First-principles data

r2SCAN+rVV10 gives LaY$_2$Te$_3$ [#71] a colour CIELAB (L*) of 55, a colour CIELAB (a*) of 16, a colour CIELAB (b*) of 22 and a colour CIELAB (C*) of 27. r2SCAN meta-GGA gives discandium carbide (Sc$_2$C) [#164] a states at the Fermi level per eV per atom of its element (Sc 3d) of 0.54 and a states at the Fermi level per eV per atom of its element (C 2p) of 0.048.